Simulation summary

| Compound | Symmetry | Theory | Remark | Total spin moment [μB/formula unit] |
|---|---|---|---|---|
| Ca6La5AuGa18O6S36 | P1 | hybrid DFT (HSE06) | - | 0.00 |
| ScBe₂C₂ | #139 | DFT (r2SCAN) | - | 0.00 |
| CoNiIn | P3m1 | vdW-DF | another spin order may be lower | 1.09 |
| Hf₂CrN | #164 | DFT (LDA) | - | 0.00 |